Simulation summary

With MACE-MPA-0 (machine-learned potential), we obtain for ClCo2N (#156) (remark: doubtful: it relaxed to a cell whose proportions differ from the given one's by over 8%) a volume of the conventional unit cell (4 atoms) of 56.96 Å³.
Calculations on K3RhCl6 (P21/c) with r2SCAN+rVV10 yield a volume of the conventional unit cell of 1025 Å³ and a number of formula units Z of 4.
With r²SCAN, we obtain for As2KPt4 (#65) a volume of the conventional unit cell of 282.4 Å³ and a number of atoms in the cell of 14.
Calculations on SrCd2F6 (P-31m) with r2SCAN+D3(BJ) yield a volume of the conventional unit cell of 147.6 Å³ and a number of formula units Z of 1.
With vdW-DF3-opt2, we obtain for ErPdBi (F-43m) a volume of the conventional unit cell (Z = 4) of 291.4 Å³.
Calculations on ZnCrVO4 (Imma) with r²SCAN yield a volume of the conventional unit cell (28 atoms) of 289.8 Å³ and a volume per atom of 10.35 Å³.
Calculations on Ti2V3Mo (R-3m) with optB88-vdW yield a volume of the conventional unit cell (hexagonal axes, 18 atoms) of 274.9 Å³.
With Stillinger-Weber (force field), we obtain for Hg5S2Se2Te (#160) a volume of the conventional unit cell (hexagonal axes) of 834.4 Å³ and a number of formula units Z of 3.
With r²SCAN, we obtain for NaHS (Ama2) a volume of the conventional unit cell of 264.2 Å³, a number of atoms in the cell of 12 and a volume per atom of 22.02 Å³.
Calculations on Cu2Mg2CO (R3m) with PBEsol yield a volume of the conventional unit cell (hexagonal axes, 18 atoms) of 212.1 Å³.
Calculations on BeNaSb (#194) with PBEsol+D3 yield a volume of the conventional unit cell (Z = 2) of 131.3 Å³ and a volume per atom of 21.88 Å³.
Calculations on C2PrRh3 (#191) with PBE yield a volume of the conventional unit cell (6 atoms) of 78.15 Å³.
Calculations on ordered CsI0.5Br2.5 (#11) with r2SCAN+rVV10 yield a volume of the conventional unit cell (16 atoms) of 620.8 Å³.
Calculations on As2CoMg2O8 (#2) with PBEsol yield a volume of the conventional unit cell of 157.6 Å³ and a number of formula units Z of 1.
With PBEsol, we obtain for Ge2NbO8Ti (#21) a volume of the conventional unit cell (Z = 2) of 276.8 Å³.
With r2SCAN+rVV10, we obtain for F7GaHf (#14) a volume of the conventional unit cell of 429.1 Å³ and a number of formula units Z of 4.